Calculations on monoclinic Pt2MnSe6 (C2/m) with r2SCAN+rVV10 yield a single-layer ionization energy (IE) of 5.70 eV, an electron affinity of an isolated layer of 4.87 eV, a monolayer thickness excluding van der Waals radii of 2.75 Å, a stacking period per layer in the parent crystal of 5.85 Å and a shortest interlayer contact of 3.76 Å.
Calculations on tetragonal Sc5As4S (I4/m) with r2SCAN yield a K0 of 94 GPa.
With PET-OMat-S (machine-learned potential), we obtain for monoclinic ordered Ta0.5Nb0.5Pd5 (C2/m) a Voigt–Reuss–Hill shear modulus of 72.89 GPa, a VRH-averaged elastic modulus E of 192.0 GPa, a Poisson's ratio (Voigt–Reuss–Hill average) of 0.317, a longitudinal sound velocity vl (polycrystalline) of 4.780 km/s, a polycrystalline transverse sound velocity of 2.475 km/s and a Debye temperature derived from elastic moduli of 330.4 K.
Calculations on orthorhombic SnSr7P6 (Ibam) with r2SCAN+rVV10 yield a ⟨V_Bader⟩(Sr) of 22.3 Å3, a ⟨V_Bader⟩(Sn) of 22.8 Å3 and a ⟨V_Bader⟩(P) of 43.2 Å3.
Calculations on rhombohedral Mn4NbTi (R3m) with r2SCAN yield a nearest-neighbour Mn–Mn distance of 2.42 Å, a NN Ti–Mn separation of 2.80 Å and a NN Nb–Mn separation of 2.82 Å.
With r2SCAN+rVV10, we obtain for BaS(100)/LiCl(100) a work of separation (WoS) of 0.34 J/m2, a minimum interfacial distance of 2.41 Å and an interface dipole of -0.75 eV.
Calculations on Sr-hardystonite (distrontium zinc disilicate) (at 300 K) with r2SCAN yield a κL of 2.4 W m⁻¹ K⁻¹, a lattice thermal conductivity κ_pure of isotopically pure material of 2.4 W m⁻¹ K⁻¹, a lattice thermal conductivity of a polycrystal with 100 nm grains of 1.7 W m⁻¹ K⁻¹, a lattice contribution to the thermal diffusivity of 1.1 mm²/s, an isochoric heat capacity Cv of 2.14 MJ/(m³ K) and an anharmonic phonon linewidth as a percentage of phonon frequency (weighted by heat capacity) of 3.3.
Calculations on a 4H-SiC channel with an a-Y0.9B0.1O1.5 dielectric with dielectric-dependent PBE0 (remark: a learned potential made the glass) yield a calculated Eg (insulator) of 5.947 eV.